At the r2SCAN+rVV10 level, monoclinic NaAgZn2Br6 [C2/c, monoclinic] shows an EFG Vzz (Zn) of -2.78 ×10²¹ V/m², an asymmetry parameter η of the Zn EFG tensor of 0.74, a magnitude of CQ(Zn) of 8.19 MHz and a highest pure quadrupole resonance frequency of zinc of 2.26 MHz.